Computed values

tetragonal Rb₂TiClBr₅ in No. 107 by GGA-PBEsol (remark: doubtful) -> electron band mass 1.64 mₑ
YCo2RhB in P4/mmm by r²SCAN -> ΔH_f -0.39 eV atom⁻¹
rhombohedral Ba₇Nb(BO₃)₆ in No. 148 by r²SCAN -> one-dimensional rms displacement of Ba atoms at 298 K 0.101 Å, one-dimensional rms displacement of Nb atoms at 298 K 0.074 Å, one-dimensional rms displacement of B atoms at 298 K 0.090 Å, one-dimensional rms displacement of O atoms at 298 K 0.111 Å
tetragonal Ca₂Sc₂CBi₂ in No. 139 by r²SCAN -> maximum ρλ over the transport axes 875 ×10⁻¹⁶ Ω m²
tetragonal Ca₂IrN₂ in No. 139 by r²SCAN -> B_0 92 GPa
Fe2RuSi in F-43m by r²SCAN -> ε′(633 nm) 15, ε_2 at 633 nm 43
triclinic C₉H₁₁ClN₂O in No. 2 by HSE06+D3 -> theoretical bandgap energy 3.86 eV
monoclinic Ac₂GeF₈ in No. 5 by r²SCAN shifted to the HSE06 gap -> RI at 589 nm (vibration direction 38° from a) 1.65, refractive index n_b at 589 nm 1.65, RI at 589 nm (16° from the c axis) 1.67
GaSe(0001) (P6₃/mmc) on a tetragonal CuInTe₂(001) substrate by r²SCAN+rVV10 with HSE06 band edges -> E_v(GaSe) - E_v(CuInTe₂) 0.23 eV, E_c(GaSe) - E_c(CuInTe₂) 1.20 eV
orthorhombic MnCr₃O₈ in No. 36 by r²SCAN+U -> mean atomic volume 10.4 Å³ per atom
hexagonal Y₃NiGa₂Al₃ in No. 189 by r²SCAN -> C11 168 GPa, C12 44.1 GPa, C13 59.1 GPa, C33 167 GPa, C44 95.3 GPa
monoclinic Ag₃As₁₁ in No. 8, -2% (001) biaxial strain by r²SCAN -> frequency of the lowest Γ-point optical mode (negative values denote imaginary frequencies) 35.23 cm-1
trigonal CaLa₂In₃ in No. 164 by r²SCAN -> EFG V_zz (Ca) 0.31 ×10²¹ V/m², calcium electric field gradient (EFG) asymmetry parameter 0.00, abs(C_Q) for Ca 0.303 MHz, position of the highest-frequency peak in the calcium NQR spectrum 0.065 MHz
monoclinic TlH₂PO₃Se in No. 8 by r²SCAN+SOC -> spin splitting of the valence band 43 meV, valence-band linear Rashba/Dresselhaus spin-splitting coefficient 0.33 eV Å, SOC-induced conduction-band spin splitting 50 meV, spin-splitting coefficient α for conduction electrons 0.55 eV Å
orthorhombic Sr₃Mg₂Au₃In in No. 38 by r²SCAN -> EFG V_zz (Mg) 0.79 ×10²¹ V/m², magnesium electric field gradient (EFG) asymmetry parameter 0.56, abs(C_Q) for Mg 3.78 MHz, position of the highest-frequency peak in the magnesium NQR spectrum 1.08 MHz, EFG V_zz (In) 3.21 ×10²¹ V/m², indium electric field gradient (EFG) asymmetry parameter 0.14
tetragonal ZrSiO₄(110) covered by hexagonal Mg(101̄1) by r²SCAN+rVV10 (remark: this method failed a lab check: work of separation) -> work of separation per unit area 1.08 J/m^2
cubic Ag(100) covered by tetragonal LaOCl(001) by r²SCAN+rVV10 (remark: an idealized interface; this method failed its lab check) -> inverse interfacial capacitance density including ionic relaxation 1.4 m²/F, excess equivalent oxide thickness Δt_eq with ions relaxed in the field 0.5 Å
tetragonal Ag₂BeGeS₄ in No. 82, substitutional iron impurity at the germanium site, in the growth regime where the defect forms most readily by r²SCAN with HSE06 band edges (remark: further charges may be stable) -> energy of defect formation with the Fermi level at the gap centre 0.44 eV
monoclinic Ti₃O₅(100) slab in No. 12, top layer 2 O, then 2 Ti by r²SCAN -> local magnetic moment of the topmost Ti atoms 0.01 μB
ZnSe, Cᵢ migration, zinc-blende, charge state +2 by CCSD(T) embedded in RPA+ (remark: this method missed its lab check) -> migration energy for three-dimensional diffusion 0.70 eV
orthorhombic Cd₄OS₃ in No. 31 by r²SCAN+SOC (remark: The undoped crystal's own electrons and holes change the coefficient by 10 μV/K or more up to 10¹⁸ per cm³ at 900 K, and the second set's often at heavier doping and lower temperature too. Those values hang on the gap, and on giving electrons and holes the same relaxation time. r2SCAN usually makes a gap too narrow. HSE06 gives these bands a gap of 1.77 eV) -> intrinsic electrical conductivity in the a direction divided by the relaxation time at 600 K 8.8e-05 ×10¹⁸ per Ω m s, intrinsic electrical conductivity in the a direction divided by the relaxation time at 900 K 0.0067 ×10¹⁸ per Ω m s, relaxation-time-normalized electrical conductivity of the undoped crystal parallel to the b axis at 600 K 8.4e-05 ×10¹⁸ per Ω m s, relaxation-time-normalized electrical conductivity of the undoped crystal parallel to the b axis at 900 K 0.0065 ×10¹⁸ per Ω m s, conductivity-to-relaxation-time ratio (undoped, c direction, 600 K) 8.8e-05 ×10¹⁸ per Ω m s, conductivity-to-relaxation-time ratio (undoped, c direction, 900 K) 0.0070 ×10¹⁸ per Ω m s
orthorhombic K₃Gd(BO₃)₂ in No. 62 by r²SCAN+U ΔSCF, scaled to measurement -> estimated E_abs (Ce³⁺, lowest 4f→5d) 3.65 eV
Ga2GeO5 in Pnnm, (011) surface, ending in O over GaO2, from the bulk band edges by r²SCAN -> surface electron affinity (EA) 4.59 eV
tetragonal ZrV₄Ru₅ in No. 123 by r²SCAN+SOC -> MCA constant 0.035 MJ/m³
rhombohedral NaCa₂NpO₆ in No. 146 by r²SCAN shifted to the HSE06 gap+SOC -> refractive index at 589 nm (E ⊥ c) 2.01, c-axis refractive index at 589 nm 1.98
orthorhombic AlO in No. 44, -2% (010) biaxial strain by GGA-PBEsol (remark: doubtful) -> electron band mass 0.53 mₑ
orthorhombic LaTa₃O₉ in No. 62, conduction-band electrons by r²SCAN+SOC -> maximum S²σ/τ at room temperature 21 ×10¹⁰ W/(m K² s), maximum S²σ/τ at 600 K 34 ×10¹⁰ W/(m K² s), maximum S²σ/τ at 900 K 46 ×10¹⁰ W/(m K² s)
rhombohedral Ge₃Te₄ in No. 166 by r²SCAN+rVV10 -> average net Bader charge per Ge atom 0.39 e, average net Bader charge per Te atom -0.30 e
orthorhombic VOF(001) slab in No. 62, 10.3 Å thick film by LDA -> highest spin magnetic moment among all atomic sites 2.048 μB
monoclinic Mg₂AuZn₆ in No. 12 by r²SCAN -> Au-5d N(E_F) per eV per Au atom 0.033, Zn-3d N(E_F) per eV per Zn atom 0.005
orthorhombic SrZrO₃ in No. 62, substitutional niobium impurity at the zirconium site by HSE06 -> ZPL position for hole capture by a center of charge 0 4.22 eV, E_rel (h⁺ capture at q = 0) 1.00 eV, ⟨ħω⟩ (h⁺ capture, initial q = 0) 85 meV, lower-bound Huang-Rhys factor for capture of a hole by the defect with charge 0 11.8, classical barrier height E_b for nonradiative h⁺ capture at q = 0 2.59 eV, peak photon energy emitted if hole capture by the 0 charge state is radiative 3.22 eV
orthorhombic Li₂PdP₂O₇ in No. 74 by r²SCAN -> nearest-neighbour P–O distance 1.50 Å, nearest-neighbour Li–O distance 1.94 Å, nearest-neighbour Pd–O distance 2.03 Å